1. TiBr2 (titanium dibromide) (space group P-3m1, #164): B3LYP (remark: it relaxed far from the starting structure) spin moment of Ti 1.64 μB